Within r²SCAN, the (10-1) surface of Nd5CSe4 [C2/m] (remark: on (10−1), N next to Nd, H to C) is found to have a DFT-r2SCAN energy of side-by-side NH3 dissociation products of -1.84 eV.